Computed values

Calculations on tetragonal CaMnFeP₂ in I4̄m2, tetragonal with r2SCAN yield an energy above the hull (EAH) of 84 meV/atom, a cohesive energy E_c of 4.14 eV per atom, an electronic DOS g(E_F) of 0.28 per eV per atom, a bare Sommerfeld coefficient of 3.25 mJ/(mol K²) and a mass density of 4.22 g cm⁻³.
Calculations on CuSbS in Pnma with r2SCAN yield an energy above the hull (EAH) of 39 meV/atom, a cohesive energy E_c of 3.33 eV per atom, an electronic DOS g(E_F) of 0.015 per eV per atom, a bare Sommerfeld coefficient of 0.09 mJ/(mol K²), a mass density of 5.36 g cm⁻³ and a DFT+SOC formation energy of -0.199 eV per atom.
With r2SCAN+rVV10, we obtain for monoclinic TaNi₂Te₂S in P2₁/m, monoclinic an energy above the hull (EAH) of 50 meV/atom, a cohesive energy E_c of 4.88 eV per atom, an electronic DOS g(E_F) of 0.51 per eV per atom, a bare Sommerfeld coefficient of 7.20 mJ/(mol K²), a mass density of 7.66 g cm⁻³ and a DFT+SOC formation energy of -0.503 eV per atom.
With r2SCAN, we obtain for tetragonal TiTaSi₂P₂ in P4mm, tetragonal an energy above the hull (EAH) of 84 meV/atom, a cohesive energy E_c of 5.49 eV per atom, an electronic DOS g(E_F) of 0.24 per eV per atom, a bare Sommerfeld coefficient of 3.48 mJ/(mol K²), a mass density of 6.45 g cm⁻³ and a DFT+SOC formation energy of -0.694 eV per atom.